DFT results

According to r²SCAN, AlGa₃P₃Sb in Cm, monoclinic has a unit cell volume of 356.1 Å³ and a number of atoms in the cell of 16. According to r2SCAN+rVV10, Tl₂Y₂N in P3̄m1, trigonal has a unit cell volume of 108.7 Å³ and a number of formula units Z of 1. According to GFN1-xTB (tight binding), Al3BP4 in R3m has a unit cell volume (hexagonal axes) of 459.9 Å³ and a number of formula units Z of 3. According to r²SCAN, AgSbSe₂ (silver antimony selenide) in R3̄m, rhombohedral has a unit cell volume (hexagonal axes) of 286.2 Å³, a number of formula units Z of 3 and a volume per atom of 23.85 Å³. According to r2SCAN-L, Ge₃HfO₈ in Cmmm, orthorhombic has a unit cell volume of 245.8 Å³ and a number of formula units Z of 2. According to PBE, NbTaMgO₆ in P4₂nm, tetragonal has a unit cell volume (Z = 2) of 210.4 Å³ and a volume per atom of 11.69 Å³. At the r2SCAN+rVV10 level, Ir₂OS₃ in Pbca, orthorhombic shows a unit cell volume (Z = 8) of 711.4 Å³. At the r²SCAN level, Ta₂O₅ (tantalum pentoxide) in Pnma, orthorhombic shows a unit cell volume of 390.6 Å³ and a number of formula units Z of 4. According to r²SCAN, AlWMo in Fmm2, orthorhombic has a unit cell volume of 557.7 Å³, a number of atoms in the cell of 36 and a volume per atom of 15.49 Å³. According to HSE06, Au₃Hf in Pmmn, orthorhombic has a unit cell volume (Z = 2) of 143.8 Å³ and a volume per atom of 17.98 Å³. At the r²SCAN level, AlV₂ in Cmcm, orthorhombic shows a unit cell volume (12 atoms) of 166.0 Å³. According to r²SCAN, scheelite-type BiLiF₄ has a unit cell volume (Z = 4) of 311.5 Å³ and a volume per atom of 12.98 Å³. According to r2SCAN+rVV10, MnPtCoAl in F-43m has a unit cell volume (16 atoms) of 209.7 Å³. According to MACE-MPA-0 (machine-learned potential), HfZrO₄ in P4/mmm, tetragonal has a unit cell volume of 66.98 Å³ and a number of atoms in the cell of 6. According to LDA+U, AuCuGa2O4 in P-6m2 has a unit cell volume of 89.19 Å³ and a number of formula units Z of 1. At the PET-OMat-S (machine-learned potential) level, Co₈W₂NbTa in P3m1, trigonal shows a unit cell volume (12 atoms) of 148.0 Å³.